DFT results

r2SCAN gives Al₂Ru [Fddd, No. 70] (+0.75% axial strain in the [010] direction) a lowest optical phonon at the zone centre (negative if imaginary) of 133.1 cm⁻¹. r2SCAN predicts that Na₂GeMoN₄ [I4̄, No. 82] (uniaxial ε_[001] = +1.6%, ε_⊥ = 0) has a lowest optical phonon at the zone centre (negative if imaginary) of 126.5 cm⁻¹, a mean electronic relative permittivity of 5.199, a long-wavelength refractive index (mean over directions) of 2.280 and a birefringence (extraordinary less ordinary index) of 0.042.